Calculations on Ti2InC [P63/mmc] with rev-vdW-DF2 yield a conventional cell volume (8 atoms) of 119.4 Å³ and a volume per atom of 14.92 Å³. Calculations on zinc-blende MgSe [F-43m, no. 216] with PBEsol yield a unit cell volume of 209.3 Å³, a number of atoms in the cell of 8 and a volume per atom of 26.16 Å³.